DFT results

[DFT (r2SCAN)] Y3MgIr2PdZn2 [No. 38]: dNN(Pd–Zn) = 2.65 Å, dNN(Mg–Pd) = 2.66 Å, dNN(Ir–Zn) = 2.73 Å, dNN(Y–Pd) = 2.83 Å, dNN(Y–Ir) = 2.89 Å
[DFT (r2SCAN)] CrNi2Rh3 [No. 65]: dNN(Cr–Rh) = 2.56 Å, dNN(Ni–Rh) = 2.57 Å
[r2SCAN+rVV10] La2SbSe5 [Pbam]: dNN(Sb–Se) = 2.76 Å, dNN(La–Se) = 3.01 Å
[r2SCAN+rVV10] LaHfSb [No. 139]: dNN(Hf–Sb) = 3.02 Å, dNN(La–Sb) = 3.24 Å